Simulation summary

* tetragonal CrIr2Ta in No. 123: r2SCAN largest spin moment within a sphere 2.86 μB
* trigonal As2FeK2O8 in No. 147: r2SCAN+U largest spin moment within a sphere 3.51 μB
* monoclinic CdF12Pd3Rb2 in No. 12: r2SCAN largest spin moment within a sphere 0.94 μB
* monoclinic MnNbO6Sr2 in No. 15: r2SCAN+U largest spin moment within a sphere 3.34 μB, best other order less best altermagnet -19 meV per magnetic atom